{"formula": "magnesium oxide", "sg": "R-3m", "case": "(01-12)-oriented surface", "xc": "DFT-r2SCAN", "E_vac − E_VBM [eV]": 4.79, "lab value": "MgO (Fm-3m): surface ionisation energy = 6.7 eV (MIES)"}
{"formula": "PaN", "sg": "Fm-3m", "xc": "DFT-r2SCAN", "density [g/cc]": 13.46, "signed distance to the hull of all other phases (positive above) [meV/atom]": -160, "E_coh per atom [eV per atom]": 7.37, "N(E_F) [per eV per atom]": 0.55}
{"formula": "ordered Sn₀.₂₅Si₀.₇₅", "sg": "Fmm2", "xc": "DFT-HSE06", "computed bandgap [eV]": 0.63}
{"formula": "KNa₂BN₂", "sg": "I4/mmm", "xc": "DFT-r2SCAN", "m_e* (DOS) [m_e]": 0.45, "N_c at 300 K [cm^-3]": 7.5e+18, "ΔE to next CB [eV]": 2.30, "hole eff. mass [m_e]": 2.7, "hole density-of-states effective mass [m_e]": 9.0, "valence band effective density of states N_v at 300 K [cm^-3]": 6.7e+20}
{"formula": "CaZnAlSbO₆", "sg": "P4₂/n", "xc": "r²SCAN, harmonic", "lowest zone-centre optical mode frequency calculated with r2SCAN (negative if imaginary) [1/cm]": 74, "r2SCAN maximum zone-center phonon frequency without the nonanalytic correction [1/cm]": 748, "softest cell-doubling zone-boundary phonon in r2SCAN (imaginary frequencies given as negative) [1/cm]": 74, "most negative vibrational frequency with the r2SCAN meta-GGA (0 if all frequencies are real) [1/cm]": 0, "highest r2SCAN phonon frequency [1/cm]": 780, "r2SCAN phonon frequency averaged over all modes [1/cm]": 384}
{"formula": "YAlTe3", "sg": "P21/m", "xc": "DFT-PBEsol", "lowest zone-center optical phonon frequency (negative if imaginary) [1/cm]": 29.81}
{"formula": "CaNi₃Al₂", "sg": "P6/mmm", "xc": "DFT-r2SCAN", "mean net atomic charge of Ca from Bader analysis [e]": 1.36, "mean net atomic charge of Ni from Bader analysis [e]": -1.46, "mean net atomic charge of Al from Bader analysis [e]": 1.51}
{"formula": "Sr₃CaNi₂W₂O₁₂", "sg": "P1", "xc": "r²SCAN+U", "modulus of rigidity [GPa]": 73.6, "Young's modulus of elasticity [GPa]": 191, "ν": 0.29, "density [g/cc]": 6.71, "bulk modulus B [GPa]": 154, "universal anisotropy": 0.08}